Computed values

We ran HSE06 on hcp Cd (space group P63/mmc) and found that its conventional cell volume is 45.19 Å³ and its number of atoms in the cell is 2.
When monoclinic Sn2CdPbTe4 (space group P2/m) is calculated with HSE06, the conventional cell volume is 253.2 Å³ and the number of atoms in the cell is 8.
We ran r2SCAN on monoclinic GaIn3P2Sb2 (space group Cm) and found that its conventional cell volume is 459.7 Å³, its number of formula units Z is 2 and its volume per atom is 28.73 Å³.
We ran r2SCANh on P2-type sodium cobalt oxide and found that its conventional cell volume (Z = 2) is 73.92 Å³.
When monoclinic V3Mg2CuCaKO12 (space group C2/c) is calculated with r2SCAN+U, the conventional cell volume is 1033 Å³, the number of formula units Z is 4 and the volume per atom is 12.91 Å³.
We ran PET-OMat-S (machine-learned potential) on trigonal AlCoIr2 (space group P3m1) and found that its conventional cell volume (4 atoms) is 54.12 Å³ and its volume per atom is 13.53 Å³.
We ran PBEsol on tetragonal FeSc2Mg (space group P4/mmm) and found that its conventional cell volume is 75.15 Å³ and its number of atoms in the cell is 4.
When tetragonal AlMnLa2O6 (space group P4/mmm) is calculated with PBEsol, the conventional cell volume is 110.5 Å³, the number of atoms in the cell is 10 and the volume per atom is 11.05 Å³.
We ran HSE06 on tetragonal Pa3Ho3Ce2O16 (space group P-4m2) and found that its conventional cell volume (24 atoms) is 305.3 Å³.
When ZrNI (space group P4/nmm) is calculated with LDA+SOC, the conventional cell volume is 125.8 Å³ and the number of formula units Z is 2.
When orthorhombic Au3Li (space group Fmmm) is calculated with MACE-MPA-0 (machine-learned potential), the conventional cell volume is 273.6 Å³ and the number of atoms in the cell is 16.
We ran SevenNet-l3i5 (machine-learned potential) on hexagonal In2FeZr6 (space group P-62m) and found that its conventional cell volume is 194.9 Å³ and its number of formula units Z is 1.
When orthorhombic Sc2MgO4 (space group Imma) is calculated with PBE, the conventional cell volume (Z = 4) is 336.8 Å³.
We ran r2SCAN+rVV10 on triclinic PdMnO4 (space group P-1) and found that its conventional cell volume (Z = 1) is 64.92 Å³ and its volume per atom is 10.82 Å³.
When monoclinic Ti3NbSi3Ge (space group Pm) is calculated with PBEsol, the conventional cell volume (8 atoms) is 118.8 Å³ and the volume per atom is 14.85 Å³.
When rhombohedral BaLi4As2 (space group R-3m) is calculated with SevenNet-l3i5 (machine-learned potential), the conventional cell volume (hexagonal axes, 21 atoms) is 436.1 Å³.
When orthorhombic GaAu2BaGe (space group F222) is calculated with r2SCAN+rVV10, the conventional cell volume is 454.6 Å³ and the number of formula units Z is 4.
When delafossite CuScO2 (space group R-3m) is calculated with PBEsol, the conventional cell volume (hexagonal axes) is 151.0 Å³, the number of formula units Z is 3 and the volume per atom is 12.58 Å³.
We ran HSE06 on rhombohedral RhKSe2 (space group R-3m) and found that its conventional cell volume (hexagonal axes) is 273.0 Å³, its number of formula units Z is 3 and its volume per atom is 22.75 Å³.
When α-CF4 (space group C2/c) is calculated with HSE06+D3, the conventional cell volume (Z = 4) is 265.1 Å³ and the volume per atom is 13.26 Å³.
We ran BLYP on CuAl4 (space group R-3m) and found that its conventional cell volume (hexagonal axes, Z = 3) is 244.4 Å³.
When L10 NiFe (space group P4/mmm) is calculated with r2SCAN, the conventional cell volume (Z = 1) is 22.31 Å³.
When tetragonal NiMn (space group P4/mmm) is calculated with r2SCAN, the conventional cell volume (2 atoms) is 24.90 Å³.
We ran HISS+SOC on tetragonal AlW2V3 (space group P4/mmm) and found that its conventional cell volume is 85.20 Å³, its number of atoms in the cell is 6 and its volume per atom is 14.20 Å³.
We ran SevenNet-0 (machine-learned potential) on orthorhombic PtRhO4 (space group Pmmm) and found that its conventional cell volume is 133.9 Å³, its number of formula units Z is 2 and its volume per atom is 11.15 Å³.
We ran PBEsol on monoclinic Ag6AuCu3 (space group C2) and found that its conventional cell volume (Z = 2) is 304.1 Å³.
We ran r2SCAN on tetragonal Sn2InNaSb4 (space group I-4) and found that its conventional cell volume is 584.8 Å³, its number of atoms in the cell is 16 and its volume per atom is 36.55 Å³.
When cubic nickel monogermanide (space group P213) is calculated with LDA, the conventional cell volume (8 atoms) is 98.09 Å³.
When rhombohedral Pd3Mo (space group R-3m) is calculated with EAM (force field), the conventional cell volume (hexagonal axes, Z = 3) is 185.1 Å³.
We ran rVV10 on monoclinic dibismuth tritelluride (space group Cm) and found that its conventional cell volume is 366.2 Å³ and its number of atoms in the cell is 10.
When tetragonal CuNi5 (space group P4/mmm) is calculated with r2SCAN, the conventional cell volume is 64.06 Å³, the number of atoms in the cell is 6 and the volume per atom is 10.68 Å³.
When CuGaOTe (space group P4/nmm) is calculated with SevenNet-l3i5 (machine-learned potential), the conventional cell volume (Z = 2) is 127.8 Å³.